Task: estimate the VASP (PBE, half hole) result for the H–Si(O)–S–Si–Cl dimer under a strain of +0.5%.
Answer: Si 2p CLS (right atom) 1.37 eV